First-principles data

formula; space group; system; method; remark; result
BiSbCl6; P1; -; r2SCAN+rVV10; -; "electrons per atom (filled shells, Cl 3p) 5.4; band centre from the valence band top (filled shells, Cl 3p) -1.86 eV"
cubic Li2Se(110) on top of orthorhombic CaSnO3(010); -; -; r2SCAN+rVV10 with HSE06 band edges; -; "valence offset (film less substrate) 2.38 eV; conduction offset (film less substrate) 1.84 eV"
silver(III) oxide; Fdd2; at a temperature of 300 K; r2SCAN; -; "median free path (heat carriers) 84 nm; median speed (heat carriers) 2.5 km/s; median lifetime (heat carriers) 33 ps"
chalcopyrite ZnSiSb2; -; Si on the Zn site, at the chemical potential limit most favorable to the defect; r2SCAN+rVV10 with HSE06 band edges; further charges may be stable; formation energy with Fermi level in mid gap 2.15 eV
W2S2SeTe; Cm; sheet, layer count 2; PET-OMat-S+D3(BJ) (machine-learned potential); -; cleavage energy 0.57 J/m²
ZrTi6Sn4; R-3m; ε_biax = +2% in the (0001) plane, all other strains zero; r2SCAN; -; calculated band gap 0.00 eV
La2ScZrP4; P2/m; -; r2SCAN; -; "colour CIELAB (L*) 69; colour CIELAB (a*) -1; colour CIELAB (b*) 0.00; colour CIELAB (C*) 2"
K2Li(NH2)3; P42/m; -; r2SCAN; -; "field gradient Vzz (Li) 0.13 ×10²¹ V/m²; field gradient's asymmetry (Li) 0.84; quadrupole coupling size (Li) 0.126 MHz; highest NQR line (Li) 0.070 MHz"
Ba3RhO6; C2/m; -; r2SCAN shifted to the HSE06 gap; -; "calculated onset above band gap 0.32 eV; onset of direct absorption at 10 per μm 1.88 eV; direct absorption at 589 nm 34 per μm; efficiency of an ideal solar cell 0.5 μm thick by direct absorption 22.7 %"
Mg2InN; P63/mmc; (10-11) surface, terminated by Mg over N and, on the other side, terminated by In over Mg and N; r2SCAN; -; "mean surface energy 0.87 J/m²; mean tensile surface stress averaged over directions 0.9 N/m"
Y6AgTe3Se2; C2/m; -; r2SCAN+rVV10; -; "permittivity at 633 nm (ε1) -1.1; permittivity at 633 nm (ε2) 7.2"
GaHf6N3; P21/m; -; r2SCAN; -; "states at the Fermi level per eV per atom of its element (Ga 4s) 0.029; states at the Fermi level per eV per atom of its element (Ga 4p) 0.27; states at the Fermi level per eV per atom of its element (Hf 5d) 0.58; states at the Fermi level per eV per atom of its element (N 2p) 0.074"
indium bismuthide; P4/nmm; (001) surface, terminated by Bi over 2 In; r2SCAN+rVV10; -; "cleavage energy 40.3 meV/Å²; tensile surface stress averaged over directions 0.8 N/m"
Ca2Ti7O16; R-3; -; HSE06; -; calculated band gap 4.16 eV
MgNiIn3; P21/m; -; r2SCAN; -; "elastic constant (C44) 37.5 GPa; elastic constant (C55) 29.8 GPa; elastic constant (C66) 19.3 GPa; elastic constant (C15) 2.5 GPa; elastic constant (C25) -5.1 GPa; elastic constant (C35) 12.4 GPa"
Hf2TiSe6; R-3; -; r2SCAN+D3(BJ); -; lowest optical phonon at the zone centre (negative if imaginary) 57.50 cm⁻¹
Ba2CaPd3O6; Fmmm; -; r2SCAN; -; "field gradient Vzz (Ca) -0.16 ×10²¹ V/m²; field gradient's asymmetry (Ca) 0.83; quadrupole coupling size (Ca) 0.158 MHz; highest NQR line (Ca) 0.031 MHz"
Cu3AgBr4; P-43m; -; MS0; -; electron effective mass 0.19 electron masses
Pm-3n V3Si(111) on P63/mmc WSe2(0001); -; -; r2SCAN+rVV10; -; "shortest distance across 2.45 Å; interface dipole -0.61 eV"
Ba3FeO5; Pnma; -; r2SCAN; -; magnetic moment 0.00 μB per atom
Sc4IrPt2; R-3m; -; r2SCAN; -; "states at the Fermi level per eV per atom of its element (Sc 3d) 0.33; states at the Fermi level per eV per atom of its element (Ir 5d) 0.071; states at the Fermi level per eV per atom of its element (Pt 5d) 0.060"
hexagonal lanthanum oxide; -; shear strain of +1.2% between the [0001] and [11-20] directions; PBEsol; -; "energy relative to the unstrained cell 0.461 meV/atom; shear stress 0.783 GPa"
ReTiB2; Amm2; -; r2SCAN; -; "density of states within about 0.2 eV of the Fermi level 0.405 states/eV per atom; mean Fermi velocity 4.912 10⁵ m/s"
Ga3AlSb4; P-43m; interstitial Sb; r2SCAN+rVV10 with HSE06 band edges; -; emission width at 300 K (hole capture at charge -1) 0.18 eV